Simulation summary

## BaCrCsO4 (space group No. 11)
r2SCAN+U results
magnitude of the Ba quadrupole coupling constant: 36.3 MHz
highest pure quadrupole resonance frequency of barium: 19.1 MHz
chromium electric field gradient (Vzz): 8.06 ×10²¹ V/m²
quadrupole asymmetry parameter for chromium: 0.05
magnitude of the Cr quadrupole coupling constant: 29.2 MHz
highest pure quadrupole resonance frequency of chromium: 14.6 MHz

## CsCu2Cl3 (space group Cmcm)
r2SCAN+rVV10 results
magnitude of the Cu quadrupole coupling constant: 17.0 MHz
highest pure quadrupole resonance frequency of copper: 9.71 MHz

## Cl6Li2MnRb (space group No. 1)
r2SCAN+U+rVV10 results
magnitude of the Mn quadrupole coupling constant: 13.8 MHz
highest pure quadrupole resonance frequency of manganese: 4.15 MHz

## Ag2BaIn2Mg (space group No. 164)
r2SCAN meta-GGA results
magnitude of the In quadrupole coupling constant: 105 MHz
highest pure quadrupole resonance frequency of indium: 17.6 MHz

## BrH2ISr2 (space group No. 99)
r2SCAN+rVV10 results
magnitude of the I quadrupole coupling constant: 38.7 MHz
highest pure quadrupole resonance frequency of iodine: 11.6 MHz
bromine electric field gradient (Vzz): -5.11 ×10²¹ V/m²
quadrupole asymmetry parameter for bromine: 0.00
magnitude of the Br quadrupole coupling constant: 38.1 MHz
highest pure quadrupole resonance frequency of bromine: 19.1 MHz

## Sc3I7Br (space group P3m1)
r2SCAN+rVV10 results
magnitude of the Br quadrupole coupling constant: 23.8 MHz
highest pure quadrupole resonance frequency of bromine: 11.9 MHz

## Bi2O6SrZr (space group No. 146)
r2SCAN meta-GGA results
magnitude of the Zr quadrupole coupling constant: 29.0 MHz
highest pure quadrupole resonance frequency of zirconium: 8.69 MHz

## Na2Ga2SiS6 (space group Fdd2)
r2SCAN meta-GGA results
magnitude of the Ga quadrupole coupling constant: 14.6 MHz
highest pure quadrupole resonance frequency of gallium: 7.98 MHz
silicon electric field gradient (Vzz): -0.65 ×10²¹ V/m²
quadrupole asymmetry parameter for silicon: 0.08

## MgSb2Zn2 (space group No. 164)
r2SCAN meta-GGA results
magnitude of the Zn quadrupole coupling constant: 0.173 MHz
highest pure quadrupole resonance frequency of zinc: 0.052 MHz
antimony electric field gradient (Vzz): 3.89 ×10²¹ V/m²
quadrupole asymmetry parameter for antimony: 0.00
magnitude of the Sb quadrupole coupling constant: 51.1 MHz
highest pure quadrupole resonance frequency of antimony: 15.3 MHz

## Al2NbZr3 (space group No. 164)
r2SCAN meta-GGA results
magnitude of the Al quadrupole coupling constant: 1.58 MHz
highest pure quadrupole resonance frequency of aluminum: 0.475 MHz

## AlCrLa2S6 (space group No. 14)
r2SCAN meta-GGA results
magnitude of the Al quadrupole coupling constant: 3.53 MHz
highest pure quadrupole resonance frequency of aluminum: 1.00 MHz
chromium electric field gradient (Vzz): 2.27 ×10²¹ V/m²
quadrupole asymmetry parameter for chromium: 0.25
magnitude of the Cr quadrupole coupling constant: 8.22 MHz
highest pure quadrupole resonance frequency of chromium: 4.15 MHz

## CuNbS4Tl2 (space group No. 70)
r2SCAN+rVV10 results
magnitude of the S quadrupole coupling constant: 7.69 MHz
highest pure quadrupole resonance frequency of sulfur: 3.88 MHz